| formula | symmetry | system | theory | remark | result | experiment |
|---|---|---|---|---|---|---|
| C10H22O2Sn | P-1 | - | r2SCAN+rVV10 shifted to the HSE06 gap | - | long-wavelength index of refraction 1.66; clamped-ion dielectric permittivity ε(∞) 2.75; RI at 589 nm 1.68; long-wavelength Δn 0.032; optical birefringence at 589 nm 0.038; Abbe coefficient 35 | - |
| C15H10BrClO | P-1 | - | r2SCAN+rVV10 | - | mean Bader atomic volume of carbon 10.3 Å^3; mean Bader atomic volume of hydrogen 6.0 Å^3; mean Bader atomic volume of oxygen 18.5 Å^3; mean Bader atomic volume of bromine 36.6 Å^3; mean Bader atomic volume of chlorine 30.2 Å^3 | - |
| Ti2MnIr2ZnAl2 | P-4m2 | - | r2SCAN | - | Ti 3d orbital occupancy per atom 2.9; band center ε_3d − E_F of occupied Ti states -2.54 eV; Mn 3d orbital occupancy per atom 6.1; band center ε_3d − E_F of occupied Mn states -1.28 eV; Ir 5d orbital occupancy per atom 8.1; band center ε_5d − E_F of occupied Ir states -3.60 eV | - |
| Cd2Sn2Sb3P | C2 | - | r2SCAN+rVV10 | - | theoretical band-gap energy 0.1 eV | - |
| Li(H2SeO3)(HSeO3) | Pc | on the r2SCAN structure | B3LYP | it relaxed far from the starting structure | theoretical minimum vertical gap between the valence and conduction bands 6.31 eV | optical gap = 4.9 eV (single crystal, 293 K, optical absorption edge) |
| Sr2Al3 | Fdd2 | - | r2SCAN | - | shear modulus 23.2 GPa; Young's modulus of elasticity 58.0 GPa; lateral contraction ratio ν 0.25; mass per unit volume 3.04 g/cm³; bulk modulus 38.6 GPa; universal anisotropic index 0.63 | - |
| Cs3Au2I | P4/mmm | - | HSE06 | - | atomic volume 45 Å^3/atom | - |
| Ba2CaAl2Ge2 | Immm | - | r2SCAN | - | atomic volume 30 Å^3/atom | - |